First-principles data

Formula  Space group  System  Theory  Result
tetragonal Ru2LaSiP  I4mm  -  optB86b-vdW  total magnetic moment per atom 0.0 μB per atom
trigonal WLuSe2Br3  P3  gap: HSE06, wavelength: 589, thickness: 500  HSE06 (with r2SCAN's spin-orbit coupling added)  calculated band gap in the presence of spin-orbit coupling 1.58 eV; calculated band gap indirectness with SOC (E_dir − E_g) 0.00 eV